Computed values

Task: estimate the r2SCAN result for Y3Ru2Al9 (Immm).
Answer: cell volume per atom 18.2 Å^3/atom

Q: What does r2SCAN give for Ta2Ir5RuGe4 (I4/mmm) (+2.4% biaxial strain in the (001) plane, other dimensions held)?
A: The average nearest-neighbor distance is 2.658 Å, the minimum first-shell distance around Ir is 2.590 Å and the longest Ir–X distance (X = first-shell neighbor) is 3.138 Å.

Q: What does PET-OMat-S (machine-learned potential) give for Fe4Co2SiGe (Pmn21) (2 + 2 superlattice)?
A: The bulk modulus B is 215 GPa.

Task: estimate the vdW-DF-cx result for orthorhombic RhIn5 (Pmma, orthorhombic).
Answer: density of states within about 0.4 eV of the Fermi energy 0.368 states/eV per atom

Task: estimate the r²SCAN shifted to the HSE06 gap result for tetragonal Sr2Pa2O5Se2 (I4/mmm, tetragonal).
Answer: ordinary refractive index at 589 nm 2.14 and refractive index at 589 nm for light polarized along c 2.34

Task: estimate the r²SCAN-L result for V(Ba)^{×} (18-fold site) in hexagonal Ba3Ga5 (P6_3/mmc, hexagonal) (32-atom cell).
Answer: density of states within about 0.4 eV of the Fermi energy 0.431 states/eV per atom

Task: estimate the r2SCAN result for cubic Cu3CoS4 (P-43m, cubic).
Answer: ω_p 1.71 eV, v_F,rms 2.21 ×10⁵ m/s and product of electrical resistivity ρ and carrier mean free path λ 39.5 ×10⁻¹⁶ Ω m²

Q: What does r²SCAN+rVV10 shifted to the HSE06 gap give for orthorhombic CsNa2Sb (Pmmn, orthorhombic)?
A: The a-axis refractive index at 589 nm is 3.15, the refractive index n_b at 589 nm is 3.05 and the refractive index at 589 nm for light polarized along c is 3.45.

Task: estimate the r²SCAN+rVV10 result for P-43m Cu3TaS4(110) on Pnna BiTaO4(010).
Answer: shortest distance across the interface 1.85 Å

Task: estimate the r²SCAN+rVV10 result for gamma-SeO2 (Pmc21).
Answer: per-axis rms displacement of Se atoms from equilibrium at 0 K 0.043 Å and per-axis rms displacement of O atoms from equilibrium at 0 K 0.066 Å

Task: estimate the r²SCAN and PBEsol result for rhombohedral Y6NbO12 (R-3, rhombohedral).
Answer: strongest IR peak position 329 cm-1, intensity of the strongest IR band 5360 km/mol, IR intensity summed over all modes 19023 km/mol and highest longitudinal-optic (LO) polar mode frequency 576 cm-1

Q: What does r2SCAN give for the (001) surface of Ti6MoCo5 (Immm) (12.6 Å film) (remark: doubtful)?
A: The work function φ is 4.28 eV.

Q: What does r2SCAN give for tetragonal EuIr4In2Ge4 (I-42m, tetragonal)?
A: The In quadrupolar coupling magnitude is 421 MHz, the highest In NQR frequency is 67.8 MHz, the electric field gradient (EFG) V_zz at germanium nuclei is -18.5 ×10²¹ V/m², the EFG asymmetry parameter η at the Ge site is 0.16, the Ge quadrupolar coupling magnitude is 87.6 MHz and the highest Ge NQR frequency is 14.6 MHz.

Task: estimate the r2SCAN result for NiCuZn5 (P4/mmm).
Answer: ε_2^inter(0.5 eV) 89, ε_2^inter(0.75 eV) 33, ε_2^inter(1 eV) 17, ε_2^inter(1.25 eV) 9.9, ε_2^inter(1.5 eV) 6.7 and ε_2^inter(2 eV) 8.0

Q: What does r²SCAN with HSE06 band edges give for Ni on Al's site in Al5C3N (P63/mmc) (site 4f at 1/3 2/3 0.05)?
A: The emission FWHM at 300 K for electron capture in charge state 0 is 0.57 eV.

Q: What does r²SCAN+rVV10 give for Re(0001) on TaN(11−20) (ε-TaN structure)?
A: The reversible work per unit area to separate the interface into two free surfaces is 3.13 J/m2, the adhesion energy W_ad (capped at twice the metal's surface energy) is 3.13 J/m2, the equilibrium contact angle is 91.4 deg and the vertical distance across the interface is 1.92 Å.

Task: estimate the r²SCAN with HSE06 band edges result for Zr(Y) in monoclinic Sr6Y2Ga4O15 (C2, monoclinic) (in the growth that favours it most) (remark: further charges may be stable).
Answer: ΔE_f(q = +1) with the Fermi energy at the VBM -3.00 eV and ΔE_f(q = -1) with the Fermi energy at the VBM 5.57 eV

Task: estimate the PET-MAD-S 1.6 (machine-learned potential) result for tetragonal Ta8CuRuRh2 (I4/mmm, tetragonal) (on the lattice of Zr8CuRuRh2).
Answer: wavenumber of the lowest-lying optical phonon at the Brillouin zone centre (negative if imaginary) -84.76 cm-1

Task: estimate the HSE06 result for N(O) in triclinic Ca5Ge3O11 (P-1, triclinic) (site 2i at 0.37 0.34 0.42).
Answer: (1+/0) CTL above the VBM 0.21 eV, (1+/0) CTL below the CBM 4.98 eV, (0/1-) CTL above the VBM 1.52 eV and (0/1-) CTL below the CBM 3.67 eV

Q: What does r²SCAN+rVV10 give for monoclinic BiSbTe3 (P2/m, monoclinic)?
A: The band gap pressure coefficient is -132 meV/GPa, the calculated ∂E_g/∂(ln V) is 3.72 eV, the calculated derivative of the smallest direct gap with respect to ln V is 3.72 eV and the bulk modulus of elasticity is 28.2 GPa.

Task: estimate the PET-OMat-S (machine-learned potential) result for Lu4ScTl5 (P4/mmm) (remark: doubtful: it relaxed to a cell whose proportions differ from the given one's by over 8%).
Answer: heat of formation -0.26 eV atom⁻¹

Q: What does r²SCAN+U give for orthorhombic BaFe2(P2O7)F2 (Pmmn, orthorhombic) (at 300 K)?
A: The intragranular κ_lat along the a axis (grain size 100 nm) is 1.6 W/(m·K), the lattice contribution to the thermal conductivity along b within one grain of size 100 nm is 1.7 W/(m·K) and the single-grain lattice thermal conductivity κ_l (c axis, 100 nm grain) is 1.6 W/(m·K).

Q: What does r2SCAN give for the (010) facet of orthorhombic Zr3Se4 (Cmmm, orthorhombic)?
A: The specific surface energy is 0.42 J/m2.

Q: What does r2SCAN give for rhombohedral ZnHf2N3 (R3m, rhombohedral)?
A: The magnetic moment per atom is 0.00 μ_B/atom.